| Formula | Space group | Theory | Cell volume (hexagonal axes) [Å³] | Number of atoms in the cell |
|---|---|---|---|---|
| rhombohedral Li2Zr5N6 | R-3m | DFT (r2SCAN) | 440.7 | 39 |